Calculated properties

Calculations on Zr3Fe20B6 [Fm-3m] with r2SCAN yield a μ_0M of 1.62 T and a spin polarisation at the Fermi level of -42 %.

With r2SCAN, we obtain for LaAuGaAl2 [Imm2] a lanthanum 5d occupation number per atom of 2.2, a La 5d-band center vs. E_F (occupied states) of -2.29 eV, a lanthanum 4f occupation number per atom of 0.2, a La 4f-band center vs. E_F (occupied states) of -1.67 eV, a gold 5d occupation number per atom of 9.5 and an Au 5d-band center vs. E_F (occupied states) of -5.60 eV.

With r2SCAN+U, we obtain for perovskite NaNiF3 (calculated at 300 K) a lattice contribution to the thermal conductivity parallel to a of 3.5 W/(m K), a κ_L,b of 3.7 W/(m K) and a phonon thermal conductivity parallel to c of 3.5 W/(m K).

With r2SCAN, we obtain for La3Mg3Ru2 [C2/m] a lanthanum 5d occupation number per atom of 2.5, a La 5d-band center vs. E_F (occupied states) of -1.82 eV, a lanthanum 4f occupation number per atom of 0.2, a La 4f-band center vs. E_F (occupied states) of -1.50 eV, a ruthenium 4d occupation number per atom of 7.6 and a Ru 4d-band center vs. E_F (occupied states) of -2.04 eV.

Calculations on ordered Hf0.5Zr0.5Mo [P4/mmm] with PBEsol yield a lowest optical phonon frequency at Γ (imaginary shown as negative) of 96.23 cm-1.

Calculations on p-type transport in MgPtAu2O4 [P2/m] with r2SCAN with spin–orbit coupling (remark: The undoped crystal's own electrons and holes change the coefficient by 10 μV/K or more up to 10¹⁹ per cm³ at 300 K, up to 10¹⁹ at 600 K and up to 10²⁰ at 900 K, and the second set's often at heavier doping and lower temperature too. Those values hang on the gap, and on giving electrons and holes the same relaxation time. r2SCAN usually makes a gap too narrow. HSE06 gives these bands a gap of 0.75 eV) yield a max. power factor/τ (Seebeck magnitude ≥ 100 μV/K, T = 600 K) of 11 ×10¹⁰ W/(m K² s) and a max. power factor/τ (Seebeck magnitude ≥ 100 μV/K, T = 900 K) of 26 ×10¹⁰ W/(m K² s).

With r2SCAN+rVV10, we obtain for Nb3MoSe8 [R3m] an interlayer sliding barrier of 1.87 meV Å⁻² and an interlayer slip barrier (harder-to-shear interface if there are two) of 1.87 meV Å⁻².

Calculations on V3CrPt12 [P4/mmm] with r2SCAN yield a Bader volume averaged over V sites of 9.1 Å^3, a Bader volume averaged over Cr sites of 9.7 Å^3 and a Bader volume averaged over Pt sites of 16.6 Å^3.

With PBEsol, we obtain for ZrIn2Ga [P4/mmm] a lowest optical phonon frequency at Γ (imaginary shown as negative) of 91.14 cm-1, a phonon-limited in-plane resistivity ρ_ab at room temperature of 16.23 μΩ cm, a c-axis electron-phonon resistivity at room temperature of 23.04 μΩ cm, an electron-phonon coupling strength λ of 0.473 and an electron mean free path λ (300 K) of 8.879 nm.

Calculations on Ca2MgPd4Ga3 [P-4m2] with r2SCAN yield a V_zz(Ca) of 1.13 ×10²¹ V/m², an asymmetry parameter of the electric field gradient at Ca of 0.10, a Ca quadrupolar coupling constant C_Q (absolute value) of 1.11 MHz and a highest nuclear quadrupole resonance frequency of calcium of 0.239 MHz.

Calculations on ordered Ba0.5Ca0.5Pd [Amm2] with r2SCAN yield a spectral reflectance R(λ) at 450 nm of 43 %, a spectral reflectance R(λ) at 550 nm of 44 %, a spectral reflectance R(λ) at 633 nm of 45 % and a spectral reflectance R(λ) at 650 nm of 46 %.

Calculations on YCu2Ga2 [P4/nmm] with r2SCAN (remark: metallic, and in good metals electrons carry most of the heat) yield a bulk-to-shear modulus ratio of 2.55, a longitudinal wave speed c_L of 4.77 km s⁻¹, a S-wave velocity V_S of 2.42 km s⁻¹, a mean acoustic wave velocity of 2.71 km s⁻¹, a θ_Debye of 316 K and a minimum lattice thermal conductivity κ_min of 0.82 W/(m K).

Calculations on RuCo4Al5 [Cmmm] with LAK yield a density of states within about 0.2 eV of the Fermi energy of 0.199 states/eV per atom.

With r2SCAN+rVV10 with HSE06 band edges, we obtain for P63/mcm Hf5Si3(10-11) on P-3m1 HfS2(0001) (remark: this method failed a lab check: a barrier's change between two metals on one substrate) an E_c − E_F at the interface of 0.24 eV and an E_F − E_v at the interface of 1.61 eV.

Calculations on p-type transport in double perovskite LiSr2ReO6 [I4/m] with HSE06 with spin–orbit coupling yield a Seebeck coefficient S at T = 900 K and doping concentration 1e+18 cm⁻³ of 871 μV/K, a Seebeck coefficient S at T = 900 K and doping concentration 1e+19 cm⁻³ of 672 μV/K, a Seebeck coefficient S at T = 900 K and doping concentration 1e+20 cm⁻³ of 474 μV/K and a Seebeck coefficient S at T = 900 K and doping concentration 1e+21 cm⁻³ of 276 μV/K.

With r2SCAN with spin–orbit coupling, we obtain for p-type transport in Li3VO4·8H2O [P1] (remark: The holes are so heavy that they may hop rather than move in bands, which the calculation assumes) a (PF/τ)_max (300 K) of 3.8 ×10¹⁰ W/(m K² s), a (PF/τ)_max (600 K) of 3.5 ×10¹⁰ W/(m K² s) and a (PF/τ)_max (900 K) of 2.8 ×10¹⁰ W/(m K² s).

Calculations on PtZn7Cd [Fmm2] with r2SCAN+rVV10 yield a volume per atom of 15 A^3/atom.

With r2SCAN, we obtain for RhIr [I41/amd] a 4d-projected local density of states at the Fermi level per eV per rhodium atom of 1.11 and a 5d-projected local density of states at the Fermi level per eV per iridium atom of 0.79.

With revTPSS, we obtain for CuSb2 [Pnnm] a formation enthalpy of 0.1 eV/atom.

Calculations on CaH2P4O12 [P21/c] with r2SCAN yield a Bader volume averaged over Ca sites of 12.0 Å^3, a Bader volume averaged over H sites of 1.2 Å^3, a Bader volume averaged over P sites of 2.9 Å^3 and a Bader volume averaged over O sites of 17.5 Å^3.

Calculations on ordered Sr0.75Ca0.25F2 [I4/mmm] with HSE06 yield a formation enthalpy of -4.1 eV/atom.

With r2SCAN, we obtain for Sc5Au2Ga2 [Cmce] an unscreened intraband plasma energy of 2.19 eV, a lowest bare plasma energy over all polarisations of 1.81 eV, a lowest plasmon energy of 13.39 eV, a LSPR quality factor −ε′/ε″ (λ = 633 nm) of 0.37, a solar energy absorption of an opaque layer of 42 % and a T_vis of a 10 nm film of 36 %.

With r2SCAN and HSE06, we obtain for BaRhTeO6 [P312] an optical dielectric constant of 4.02, a phonon contribution to the static permittivity of 6.44, a real part of the refractive index of 2.00, a birefringence Δn of 0.348, a reflectivity below the band gap of 0.112 and an electronic dipole polarizability of 16.5 Å³ per formula unit.

Calculations on BiRuO5 [P1] with r2SCAN+rVV10 yield a m*_e (∥ layers) of 1.7 m_e, an electron effective mass m_n* (density of states) of 5.5 m_e, an effective density of states in the conduction band at room temperature of 3.2e+20 per cm³, an E(next same-spin CB) − E(lowest CB) of 0.03 eV, an effective mass (holes) of 5.6 m_e and a m_h* (∥ layers) of 3.7 m_e.

With r2SCAN+rVV10, we obtain for glassy P-doped SiO2 (8 cation % P) (remark: a learned potential made the glass) a density d of 2.21 g cm⁻³.

Calculations on V_{W} in ordered W0.75Mo0.25Se2 [P-6m2] (Wyckoff position 1a (0, 0, 0)) with r2SCAN+rVV10 with HSE06 band edges (remark: further charges may be stable) yield a no. of unpaired e⁻ (charge +1) of 1, a no. of unpaired e⁻ (charge 0) of 2, a no. of unpaired e⁻ (charge -1) of 3 and a no. of unpaired e⁻ (charge -2) of 0.00.

With r2SCAN, we obtain for Ba5(BO3)3Cl [C2221] (remark: without LO-TO splitting) a maximum zone-center phonon frequency (no LO-TO splitting) of 1270 cm-1.

Calculations on the alpha-Ca3N2(2 1 1) surface (half a layer of Ca2N2 termination above CaN) with r2SCAN yield a mean surface energy γ of 1.09 J/m² and a mean direction-averaged surface stress (tensile positive) of 0.0 N/m.

With r2SCAN+rVV10 shifted to the HSE06 gap, we obtain for KCuBr2F [P21/m] a calculated absorption onset energy minus bandgap of 0.03 eV, an E_onset (direct absorption, α = 10/μm) of 2.52 eV, a 589 nm absorption coefficient due to k-conserving transitions of 0.00 per μm and an ideal solar cell efficiency η (thickness L = 0.5 μm, direct absorption) of 17.9 %.

With r2SCAN, we obtain for Ti6Pd5Au [Cmmm] a DOS at E_F with SOC of 0.79 per eV per atom.

Calculations on Pr12Re5C15 [P-62m] with r2SCAN yield an interband ε_2 averaged over 800–2500 nm of 12.

With r2SCAN+rVV10 shifted to the HSE06 gap, we obtain for FrLi2P [Pmmn] a calculated absorption onset energy minus bandgap of 0.53 eV, an E_onset (direct absorption, α = 10/μm) of 2.35 eV, a 589 nm absorption coefficient due to k-conserving transitions of 8.1 per μm and an ideal solar cell efficiency η (thickness L = 0.5 μm, direct absorption) of 20.1 %.